Task: estimate the r²SCAN result for the a-Sc₀.₆Zr₀.₄O₁.₇/Si heterojunction (remark: a learned potential made the glass; this method failed its lab check).
Answer: insulator density 4.376 g/cm³ and insulator's optical permittivity 4.329

Q: What does r²SCAN give for NaNbO₆Sr₃ (#167)?
A: The electrons per atom (filled shells, Nb 4d) is 2.6, the band centre from the valence band top (filled shells, Nb 4d) is -3.05 eV, the electrons per atom (filled shells, O 2p) is 5.2 and the band centre from the valence band top (filled shells, O 2p) is -1.44 eV.

Task: estimate the r²SCAN+rVV10 result for Se₂Sn (#122) (at 600 K).
Answer: cubic forces at classical thermal displacements percent of harmonic 26, four phonon percent of heat carrying phonons scattering 28 and tunnelling percent of conductivity 15

Q: What does r²SCAN give for CSScZr (#187)?
A: The wavelength (dip in reflectance) is 700 nm and the reflectance (dip in reflectance) is 36 %.

Task: estimate the r²SCAN+rVV10 result for FeSc7Br12 (R-3).
Answer: field gradient Vzz (Fe) 7.93 ×10²¹ V/m² and field gradient's asymmetry (Fe) 0.01

Q: What does Boltzmann equation in r²SCAN give for calcite-type BGaO₃ (#167) (temperature: 300)?
A: The mean lattice thermal conductivity in r2SCAN at 300 K is 17.1 W/(m K), the lattice thermal conductivity in its worst direction at 300 K by the Boltzmann equation in r2SCAN is 16.91 W/(m K), the ratio of the best direction's lattice thermal conductivity to the worst's at 300 K by the Boltzmann equation in r2SCAN is 1.03, the mean width of the phonons, as a share of their frequency, at 300 K by the Boltzmann equation in r2SCAN is 1.09 % and the share of the lattice thermal conductivity that is tunnelling between modes at 300 K by the Boltzmann equation in r2SCAN is 2.10 %.

Q: What does r²SCAN give for BaO₉Te₄ (#15)?
A: The hole mass (along b) is 1.2 m_e, the hole mass (at 17° from c) is 6.7 m_e and the hole mass (at 17° from the normal to the bc plane) is 11 m_e.

Q: What does evGW@r²SCAN give for WMo3Te8 (Imm2) (+3% biaxial strain in the (010) plane)?
A: The calculated band gap is 0.9 eV.

Task: estimate the r²SCAN result for Ni2Pt8Ge (C2/m).
Answer: formation energy -0.1 eV per atom

Task: estimate the r²SCAN result for Ni₅₁Cu₃₀P₁₉ amorphous alloy (at.%) (remark: a learned potential made the glass; this method failed its lab check).
Answer: total thermal conductivity at 300 K 6.28 W/(m K), electronic thermal conductivity at 300 K 5.45 W/(m K) and vibrational thermal conductivity at 300 K 0.83 W/(m K)

Task: estimate the r²SCAN and r²SCAN+rVV10 result for Ca₅SrTe₆ (#12).
Answer: highest polar longitudinal frequency 224 cm-1

Task: estimate the HSE06 result for an As-for-S substitution (AsS) in AgBrHgS (#51) (1 in 8) (remark: doubtful: it includes the strain energy of another functional's geometry).
Answer: substitution energy 1.5 eV